DFT results

* GexZn1−xSe (x = 0.625) in Pnma, chemically disordered alloy: r²SCAN+rVV10 (remark: The cell didn't keep the structure that is given, since its atoms moved up to 1.7 Å from their sites and it was strained by 10%, so its values are those of a distorted form; The semilocal gap was 0.05 eV narrower at other k-points than at the end members' valleys, so the gap is too wide by about that) average Ge–Se bond length 2.61 Å, average Zn–Se bond length 2.44 Å